Computed values

SbO(SO4) (No. 2), (0 1 0)-oriented surface, O-terminated, with S and O beneath, from the bulk band edges / HSE06 hybrid DFT / E_vac − E_VBM: 8.60 eV
K2HgSnS4 (No. 121) / HSE06 hybrid DFT / calculated band gap Eg: 2.93 eV
Pd3Bi2S2 (No. 199), hole transport / r2SCAN + SOC (remark: The undoped crystal's own electrons and holes change the coefficient by 10 μV/K or more up to 10²¹ per cm³ at 300 K, up to 10²¹ at 600 K and up to 10²¹ at 900 K, and the second set's often at heavier doping and lower temperature too. Those values, of which some even have their sign reversed, hang on the overlap, and on giving electrons and holes the same relaxation time. r2SCAN can close a real gap) / Seebeck coefficient (1e+18 cm⁻³ doping, 600 K): -4 μV K⁻¹ / Seebeck coefficient (1e+19 cm⁻³ doping, 600 K): -4 μV K⁻¹ / Seebeck coefficient (1e+20 cm⁻³ doping, 600 K): -3 μV K⁻¹ / Seebeck coefficient (1e+21 cm⁻³ doping, 600 K): 1 μV K⁻¹
FeRhF (P2/m) / r2SCAN meta-GGA / nearest-neighbour Fe–F distance: 2.04 Å / nearest-neighbour Fe–Rh distance: 2.51 Å
gamma-Si3N4 (Fd-3m), +4.5% uniaxial strain along [111], other dimensions held / LAK / ΔE vs. the undeformed cell: 38.77 meV per atom / uniaxial tensile stress (negative in compression): 32.29 GPa
Ga4SnO7 (No. 31), substitutional Cl impurity at the O site, 4b site (0.14, 0.18, 0.65) / r2SCAN with HSE06 band edges / (−1/+1) transition level above the valence band: 2.97 eV / (−1/+1) transition level below the conduction band: 0.93 eV
CoPt5 (No. 123) / r2SCAN meta-GGA / stiffness coefficient c11: 440 GPa / stiffness coefficient c12: 133 GPa / stiffness coefficient c13: 201 GPa / stiffness coefficient c33: 336 GPa / stiffness coefficient c44: 77.0 GPa / stiffness coefficient c66: 44.3 GPa
hexagonal Li2O2, Li-site vacancy, 2c site at (1/3, 2/3, 0.25), chemical potentials set by the host's decomposition phases / r2SCAN with HSE06 band edges (remark: further charges may be stable) / E_f(q = -1, EF = E_VBM): 2.23 eV